Simulation summary

Formula  Space group  Theory  Result
AcRuGe  P4/nmm  r²SCAN  unit cell volume (Z = 2) 144.2 Å³; volume per atom 24.04 Å³
α-magnesium dichloride  R3̄m  r2SCAN+rVV10  unit cell volume (hexagonal axes, Z = 3) 197.7 Å³
rhombohedral Ag₂TaSbO₆  R3̄  SevenNet-0 (machine-learned potential)  unit cell volume (hexagonal axes, Z = 3) 373.1 Å³
Co2TiAl4  Cm  r²SCAN  unit cell volume 186.0 Å³; number of formula units Z 2
rhombohedral Mg₅SSe₄  R3m  PBEsol  unit cell volume (hexagonal axes) 762.2 Å³; number of atoms in the cell 30; volume per atom 25.41 Å³
cubic Ta₆RhNi  Pm3̄  MS-B86bl  unit cell volume 131.7 Å³; number of formula units Z 1; volume per atom 16.46 Å³
orthorhombic KAl₂F₇  Cmmm  SevenNet-0+D3(BJ) (machine-learned potential)  unit cell volume 223.5 Å³; number of formula units Z 2
LaCu2F6  C2/m  r²SCAN  unit cell volume (Z = 2) 265.8 Å³; volume per atom 14.76 Å³
monoclinic Sc₄Co₅RhSn₄  Pm  PBEsol  unit cell volume 227.4 Å³; number of formula units Z 1
trigonal LaY₂Al₃O₉  P3̄m1  SevenNet-0 (machine-learned potential)  unit cell volume (Z = 1) 158.3 Å³
tetragonal MgNb₂S₆  P4₂/mnm  SevenNet-0 (machine-learned potential)  unit cell volume (Z = 2) 389.6 Å³
V12Al3Sb  Pmmm  r²SCAN  unit cell volume (Z = 1) 225.9 Å³